{"formula": "CrPd4Cu3", "sg": "P4/mmm", "xc": "r2SCAN", "magnitude of the Pd quadrupole coupling constant [MHz]": 51.5, "highest zero-field quadrupole resonance frequency of the Pd nuclei [MHz]": 14.9}
{"formula": "CoIr3", "sg": "Imm2", "xc": "r2SCAN", "g(EF) [per eV per atom]": 0.71}
{"formula": "hexagonal MoC (10-10)/trirutile ZnSb2O6 (100) contact", "xc": "r²SCAN+rVV10 with HSE06 band edges", "remark": "this method failed a lab check: a barrier's change between two metals on one substrate", "n-type Schottky barrier height [eV]": -0.270, "p-type Schottky barrier height [eV]": 3.08}
{"formula": "LaAu2GaAl", "sg": "I-4m2", "xc": "r2SCAN", "imaginary dielectric function ε2 (interband only) at 3 eV": 11, "imaginary dielectric function ε2 (interband only) at 5 eV": 6.3}
{"formula": "Na4BiInO6", "sg": "C2", "xc": "r2SCAN", "electron effective mass at 9° from the a axis [m₀]": 0.39, "electron effective mass me* along the b direction [m₀]": 0.40, "me* (9° from c*) [m₀]": 0.45}
{"formula": "CdZnSe2(112) slab", "sg": "P-4m2", "case": "Se-terminated, with CdZn beneath, from the bulk band edges", "xc": "r²SCAN+rVV10", "surface IP [eV]": 5.88}
{"formula": "Ag3SiP7", "sg": "P21/m", "xc": "r²SCAN+SOC", "remark": "The undoped crystal's own electrons and holes change the coefficient by 10 μV/K or more up to 10¹⁸ per cm³ at 600 K and up to 10¹⁹ at 900 K, and the second set's often at heavier doping and lower temperature too. Those values hang on the gap, and on giving electrons and holes the same relaxation time. r2SCAN usually makes a gap too narrow. HSE06 gives these bands a gap of 0.96 eV", "undoped electrical conductivity normalised by relaxation time τ (third principal axis, 300 K) [×10¹⁸ per Ω m s]": 1.5e-05, "undoped electrical conductivity normalised by relaxation time τ (third principal axis, 600 K) [×10¹⁸ per Ω m s]": 0.014, "undoped electrical conductivity normalised by relaxation time τ (third principal axis, 900 K) [×10¹⁸ per Ω m s]": 0.19}
{"formula": "Sc2RhPt", "sg": "P4/mmm", "xc": "r2SCAN", "D(EF) with spin-orbit interaction [per eV per atom]": 0.48, "E_coh with spin-orbit coupling [eV/atom]": 5.77}
{"formula": "Ag5InSn", "sg": "C2/c", "case": "point defect Hg_In, on 1 of 4 sublattice sites", "xc": "HSEsol", "DOS near EF (about ±0.4 eV) [states/eV per atom]": 0.217}
{"formula": "Mo3Zr on amorphous ZrO2", "xc": "r2SCAN", "remark": "a learned potential made the glass", "Φm,vac (separated metal slab) [eV]": 3.73, "rigid work of separation [J m⁻²]": 3.34}
{"formula": "Fr2TlScF6", "sg": "Fm-3m", "xc": "r²SCAN shifted to the HSE06 gap", "E_onset (direct absorption, α = 10/μm) [eV]": 6.56, "absorption coefficient at 589 nm from direct transitions [per μm]": 0.00, "ideal solar cell efficiency η (thickness L = 0.5 μm, direct absorption) [%]": 0.0}
{"formula": "barium carbide (BaC2)", "sg": "C2/c", "xc": "r2SCAN", "wavenumber of the most intense infrared band [1/cm]": 178, "intensity of the strongest IR band [km/mol]": 273, "ΣI_IR [km/mol]": 888, "highest polar LO phonon frequency [1/cm]": 321}
{"formula": "VCo2Ir", "sg": "P4/mmm", "xc": "r2SCAN", "enthalpy of formation [eV/atom]": -0.22}
{"formula": "RbAgPuTeSe2", "sg": "P2_1/m", "xc": "r²SCAN+rVV10", "D(EF) with spin-orbit interaction [per eV per atom]": 0.52}
{"formula": "CrRhIr6", "sg": "P4/mmm", "xc": "r2SCAN", "PDOS(EF) of chromium 3d orbitals per eV per atom of Cr": 0.61, "PDOS(EF) of rhodium 4d orbitals per eV per atom of Rh": 1.02, "PDOS(EF) of iridium 5d orbitals per eV per atom of Ir": 0.73}
{"formula": "RuIr3O8", "sg": "R-3", "case": "neutral O vacancy (next to 2 Ir and 1 Ru), 24-atom cell", "xc": "vdW-DF2", "remark": "doubtful: the average over energy may be far from the value at the Fermi level itself, and can even change the other way", "DOS near EF (about ±0.4 eV) [states/eV per atom]": 0.635}
{"formula": "Ca2Pd3GaSi4", "sg": "P-4m2", "xc": "r2SCAN", "⟨q_Bader⟩(Ca) [e]": 1.41, "⟨q_Bader⟩(Pd) [e]": -1.13, "⟨q_Bader⟩(Ga) [e]": 0.13, "⟨q_Bader⟩(Si) [e]": 0.11}
{"formula": "Pt12CuIn3", "sg": "P4/mmm", "xc": "r2SCAN", "reflectance at 450 nm [%]": 61, "reflectance at 550 nm [%]": 65, "reflectance at 633 nm [%]": 66, "reflectance at 650 nm [%]": 65}
{"formula": "K2Ba2Te3", "sg": "I2_13", "xc": "r²SCAN+rVV10", "low-frequency dielectric constant": 10.9}
{"formula": "strontium yttrium oxide (SrY2O4)", "sg": "Cmcm", "case": "valence-band holes", "xc": "r²SCAN+SOC", "Seebeck coefficient at 900 K and a carrier concentration of 1e+18 cm⁻³ [μV/K]": 840, "Seebeck coefficient at 900 K and a carrier concentration of 1e+19 cm⁻³ [μV/K]": 642, "Seebeck coefficient at 900 K and a carrier concentration of 1e+20 cm⁻³ [μV/K]": 444, "Seebeck coefficient at 900 K and a carrier concentration of 1e+21 cm⁻³ [μV/K]": 249}
{"formula": "Cd2MnO4", "sg": "Pbam", "xc": "r²SCAN+U", "volumetric mass density [g/cm^3]": 7.10, "energy above the convex hull of competing phases [meV per atom]": 30}
{"formula": "Zn2SnGeAs4", "sg": "I-4", "xc": "r2SCAN", "vibrational Helmholtz energy A_vib at 50 K [meV per atom]": 30, "vibrational Helmholtz energy A_vib at 100 K [meV per atom]": 26, "vibrational Helmholtz energy A_vib at 200 K [meV per atom]": 6, "vibrational Helmholtz energy A_vib at 298 K [meV per atom]": -25, "vibrational Helmholtz energy A_vib at 600 K [meV per atom]": -162, "vibrational Helmholtz energy A_vib at 1000 K [meV per atom]": -404}
{"formula": "MoRhP", "sg": "Pnma", "xc": "r2SCAN", "plasma frequency along the a axis [eV]": 2.0, "ωp (E ∥ b) [eV]": 3.0, "c-axis plasma frequency [eV]": 1.9}
{"formula": "Ti5Ta3C4", "sg": "R3m", "case": "point defect Hf_Ti (site 1 of 3), on 1 of 20 sublattice sites", "xc": "HSE06", "substitution energy E_sub [eV]": 0.27}